Computed values

With HSE, we obtain for interstitial F paired with a B atom occupying a Ge lattice site in zinc-blende Si0.5Ge0.5 (atomically ordered alloy) (remark: B_Ge–F_i can rearrange into a lower defect) a μ_spin(q = -2) of 0 μB.

With HSE, we obtain for Hf vacancy in monoclinic HfO2 (P21/c) (remark: the host may rearrange around v_Hf(0)) a μ_spin(q = 0) of 0 μB.

Calculations on a Mg atom occupying an Al lattice site paired with a Mg atom occupying an Al lattice site in θ-aluminium oxide (C2/m) with HSE yield a μ_spin(q = +1) of 3 μB, a μ_spin(q = 0) of 2 μB, a μ_spin(q = -1) of 1 μB and a μ_spin(q = -2) of 0 μB.

With HSE, we obtain for a Ca atom occupying an Al lattice site paired with a C atom occupying a N lattice site in wurtzite aluminium nitride a μ_spin(q = 0) of 0 μB, a μ_spin(q = -1) of 1 μB and a μ_spin(q = -2) of 0 μB.